Computed values

TiMoN₂ (space group No. 164)
functional: SevenNet-l3i5 (machine-learned potential)
volume of the unit cell (4 atoms): 40.52 Å³
volume per atom: 10.13 Å³

PbTiO₂S (space group No. 123)
functional: vdW-DF-cx
volume of the conventional unit cell: 76.21 Å³
number of formula units Z: 1
volume per atom: 15.24 Å³

Ruddlesden-Popper Sr3Fe2O6 (space group I4/mmm)
functional: DFT (r2SCAN)
volume of the unit cell (22 atoms): 301.6 Å³

Hf3Ti3In2 (space group C222)
functional: HISS
unit cell volume (16 atoms): 319.6 Å³